DFT results

| compound | space group | case | method | remark | result |
|---|---|---|---|---|---|
| Nb3MoRu2 | - | slab cut parallel to the (010) plane, ~13 Å thick ({110} of the parent cubic lattice), outermost Ru replaced by Ir | HISS | - | computed VBM–CBM gap 0.00 eV |
| Hf2Ni6Ge | P-3m1, No. 164 | - | r2SCAN meta-GGA | - | Hf 5d orbital occupancy per atom 3.1; occupied Hf 5d band center relative to the Fermi level -3.03 eV; Ni 3d orbital occupancy per atom 8.8; occupied Ni 3d band center relative to the Fermi level -2.27 eV; Ge 4s orbital occupancy per atom 1.4; occupied Ge 4s band center relative to the Fermi level -10.18 eV |
| AgBGeO4 | I-4, No. 82 | - | DFT (PBEsol) | - | computed lowest direct band-gap energy E_dir 2.058 eV |
| LiEuVF6 | C2/c, No. 15 | - | r2SCAN+U | - | magnetization M 1.00 μ_B/atom |
| K4NaNp3O12 | I4/mmm, No. 139 | - | r2SCAN+U | - | distance between the nearest neptunium and oxygen atoms 1.87 Å; distance between the nearest sodium and oxygen atoms 2.41 Å; distance between the nearest potassium and oxygen atoms 3.03 Å |
| Ba2TiS4 | Pnma, No. 62 | Cl_S, 4c site (0.02, 0.25, 0.91) | r2SCAN+rVV10 with HSE06 band edges | further charges may be stable | spectral width of the emission at T = 300 K (h⁺ capture, initial q = 0) 0.41 eV |
| SrVO3 | P-1, No. 2 | - | r2SCAN+U | - | T_MFA 155 K; Curie-Weiss temperature θCW -118 K; energy span of the magnon dispersion 49 meV; max. magnon speed 16 km/s; slowest magnon speed 2.7 km/s |
| Ti2NiGe2 | C2/m, No. 12 | - | r2SCAN meta-GGA | - | Ti 3d partial density of states at the Fermi level per eV per Ti atom 1.06; Ni 3d partial density of states at the Fermi level per eV per Ni atom 0.43; Ge 4s partial density of states at the Fermi level per eV per Ge atom 0.007; Ge 4p partial density of states at the Fermi level per eV per Ge atom 0.11 |
| wurtz-stannite Ag2CdSiS4 | - | [010], [100] shear strain component = +3.6% | DFT (PBEsol) | - | lowest optical-branch frequency at the BZ center (negative for an imaginary mode) 33.20 cm^-1 |
| C10H7O5W | P-1, No. 2 | - | r2SCAN+rVV10 | - | Bader partial charge averaged over W sites 1.51 e; Bader partial charge averaged over H sites 0.10 e; Bader partial charge averaged over C sites 0.37 e; Bader partial charge averaged over O sites -1.19 e |
| NaW2O2Br6 | Imm2 | - | HSE06 hybrid DFT | - | computed VBM–CBM gap 0.00 eV |
| V6PdPt | P-4m2 | 2 + 2 superlattice | rev-vdW-DF2 | - | density of states N(E) averaged over approximately EF ± 0.4 eV 1.273 states/eV per atom |
| AuSn5P4 | I4/mmm, No. 139 | - | r2SCAN meta-GGA | - | Bader partial charge averaged over Au sites -0.78 e; Bader partial charge averaged over Sn sites 0.89 e; Bader partial charge averaged over P sites -0.92 e |
| Rh2IrZn8 | Immm, No. 71 | - | r2SCAN meta-GGA | - | L* value 77; redness (a*) 2; CIE b* 4; chroma C* 5 |
| tetragonal ytterbium dicarbide | - | - | r2SCAN meta-GGA | - | magnetic polarization J 0.068 T; spin polarization ratio at the Fermi level -88 % |
| Sc2ZrO | P6_3/mmc, No. 194 | - | TM | doubtful: it includes the strain energy of another functional's geometry | enthalpy of formation -1.54 eV/atom |
| LuSb2O4Cl | P4/mmm, No. 123 | - | LAK | - | enthalpy of formation -2.30 eV/atom |
| Sr3Ti5O12 | C2/c, No. 15 | - | r2SCAN+U shifted to the HSE06 gap | - | optical absorption coefficient for vertical transitions at a wavelength of 589 nm 0.00 per μm; ideal solar cell efficiency η (thickness L = 0.5 μm, direct absorption) 11.8 % |
| LiMn2Al8 | Pbam, No. 55 | - | r2SCAN meta-GGA | - | computed VBM–CBM gap 0.00 eV |
| Mg4ZnS5 | I-4m2, No. 119 | - | r2SCAN meta-GGA | - | average volume per atom 21.9 Å³/atom |
| La2Y2O4TeSe | Amm2, No. 38 | +1% (001) biaxial strain | HSE06 hybrid DFT | - | computed VBM–CBM gap 2.81 eV |
| Sr5In2P6 | Pbam, No. 55 | - | r2SCAN+rVV10 | - | bulk modulus divided by modulus of rigidity 1.46; speed of longitudinal sound waves 4.95 km/s; S-wave velocity VS 2.96 km/s; average elastic wave velocity vm 3.28 km/s; Debye temperature TD 329 K; lower limit of lattice thermal conductivity 0.69 W/m·K |
| Sc2ZrRu3Ge3 | Amm2, No. 38 | - | r2SCAN meta-GGA | - | C44 94.3 GPa; C55 114 GPa; C66 112 GPa |
| CdZn3S4 | P-4m2, No. 115 | - | DFT (PBEsol) | - | static k value 9.3 |